compound, space group, system, theory, remark, result, experiment
NaLiGeP2, P2/m, -, TASK, -, calculated band gap 0.82 eV, -
YTh2Si2, P4/mbm, (301) face, r2SCAN meta-GGA, -, WF 3.21 eV, -
Sr3AlAs3, Cmce, -, r2SCAN+rVV10, -, modulus of rigidity 26.7 GPa; Young's modulus 67.5 GPa; Poisson's ratio 0.27; mass density 4.29 g cm⁻³; bulk modulus 48.0 GPa; universal anisotropy factor AU 0.12, "Sr3AlAs3 (orthorhombic): density = 4.29 g/cm³ (200 K, from X-ray cell)"
Li6NI2F, Pmmn, -, r2SCAN meta-GGA, -, CBM effective mass 0.39 m₀, -
Y2HgOsO8, Cmmm, -, r2SCAN meta-GGA, -, splitting of the top two valence bands 0.49 eV, -
V3Nb3Ge2Si, P-62m, -, DFT-LDA, doubtful, cell volume per atom 14.6 Å³ per atom, -
TiNbMoSb2Te5, Cm, "temperature: 600, bands: hse06, doping: 21", "Boltzmann transport at a constant relaxation time (r2SCAN's bands fitted to HSE06's, with spin-orbit coupling)", -, "thermopower at 600 K for hole doping of 10²¹ cm⁻³ within the constant scattering time approximation 95 μV/K; conductivity effective mass m*c at 600 K for a hole concentration of 10²¹ cm⁻³ 1.44 m₀; p-type Fermi surface complexity factor Nv*K* (10²¹ cm⁻³, 600 K) 1.3; p-type PF_max (600 K, τ = 10 fs) 20.2 μW/(cm K²); p-type PF_max (best axis, 600 K, τ = 10 fs) 23.3 μW/(cm K²); p-type PF_best/PF_worst at 600 K and the optimal doping for the best axis 1.5", -
YAlGeO5, Pbam, at a temperature of 300 K, r2SCAN meta-GGA, -, intragrain lattice thermal conductivity along a for a grain size of 100 nm 5.4 W/m·K; b-axis lattice thermal conductivity of a single 100 nm grain 7.0 W/m·K; intragrain lattice thermal conductivity along c for a grain size of 100 nm 7.7 W/m·K, -
HfTi2TaN4, P-6m2, -, isotropic Eliashberg theory in r2SCAN, -, Tc (isotropic Migdal–Eliashberg) 7.1 K, -
KInSbH, R3m, "(11-20) face, 6.8 Å slab", r2SCAN meta-GGA, -, E_vac − E_VBM 3.95 eV, -
C12H10Br2Te, I4_1, -, HSE06 hybrid DFT, -, calculated smallest direct gap 3.74 eV; calculated E_gap with SO coupling 3.53 eV; calculated spin-orbit-corrected direct band-gap energy 3.60 eV, -
KGd2CuSe4, Cmcm, at 300 K, r2SCAN+rVV10, -, cubic anharmonic force as a percentage of the harmonic force at classical thermal displacements 21; four-phonon scattering as a percentage of all scattering of heat-carrying phonons 15; off-diagonal contribution to lattice thermal conductivity in percent 7, -
SrMg8Pd4, I4/mmm, -, r2SCAN meta-GGA, -, interband ε2 at 0.5 eV 118; interband ε2 at 0.75 eV 48; interband ε2 at 1 eV 28; interband ε2 at 1.25 eV 20; interband ε2 at 1.5 eV 14; interband ε2 at 2 eV 9.5, -
ordered Zr0.5Ti0.5NiGe2, P4mm, -, rev-vdW-DF2, -, mean density of states in a window of roughly ±0.2 eV centred on EF 0.702 states/eV per atom, -
Ba2AuGaN, P2_1/m, -, r2SCAN+rVV10, -, small-sphere absorption in water over the 400–700 nm range 20 μm²/μm³; small-sphere absorption in water over the 700–1350 nm range 12 μm²/μm³, -
RbIn2PuBr6, R3, -, r2SCAN+U, -, ΔHf -1.49 eV atom⁻¹, -